Calculated properties

Compound & Space group & Theory & Energy relative to the P-6m2 structure [meV/atom] \\
\hline
HfSe & P6$_3$/mmc & RPA@r²SCAN & 126.6 \\